Computed values

r²SCAN gives MgInZr4N3 (space group P3m1) a total magnetic moment of 0.34 μB per formula unit. r2SCAN+rVV10 gives monoclinic Pb1 Sc2 Te4 (space group C2/m) a total magnetic moment of 0.00 μB per formula unit. r2SCAN+rVV10 gives hexagonal Ge3 La5 (space group P63/mcm) a total magnetic moment of 1.46 μB per formula unit. r2SCAN+rVV10 gives monoclinic Mn1 Pd1 Te3 (space group Pm) a total magnetic moment of 3.36 μB per formula unit. r²SCAN predicts that orthorhombic Hg2 Mn5 S6 Se1 (space group Imm2) (remark: not the ground state) has a total magnetic moment of 25.00 μB per formula unit. PBEsol predicts that tetragonal B2 Ba1 Tc2 (space group I4/mmm) has a total magnetic moment of 0.00 μB per formula unit. r2SCANh gives tetragonal Be4 C5 N10 Zn1 (space group I-4) a total magnetic moment of 0.00 μB per formula unit. r2SCAN+rVV10 predicts that Hf4Nb8TlSi12Sb8Te4 (space group I4/mmm) (remark: the magnetic order is undecided) has a total magnetic moment of 0.36 μB per formula unit. r2SCAN+rVV10 gives trigonal Al3 Li1 S14 Y6 (space group P3) a total magnetic moment of 0.00 μB per formula unit. r²SCAN predicts that tetragonal Bi2 Cl1 O4 Pr1 (space group P4/mmm) (remark: doubtful: the cells may be in different spin or electronic states, so their differences needn't come from the stated change; other calculations of this phase find no net moment) has a total magnetic moment of 1.92 μB per formula unit. r²SCAN gives trigonal Au1 Ga2 Ge7 Ir8 Ta9 (space group P3m1) a total magnetic moment of 0.00 μB per formula unit. r2SCAN+rVV10 predicts that triclinic F36 Mo3 O4 Sb4 V1 (space group P1) (remark: the magnetic order is undecided) has a total magnetic moment of 1.00 μB per formula unit. r²SCAN predicts that orthorhombic O2 Sr3 (space group Fddd) has a total magnetic moment of 0.00 μB per formula unit. r²SCAN gives Hf5As4 (space group P63/mcm) a total magnetic moment of 0.00 μB per formula unit. LDA gives rhombohedral Co3 Ru1 Y2 (space group R-3m) a total magnetic moment of 1.77 μB per formula unit. r2SCAN+rVV10 gives tetragonal Li1 Sn4 Tc1 (space group I4/mcm) a total magnetic moment of 0.00 μB per formula unit.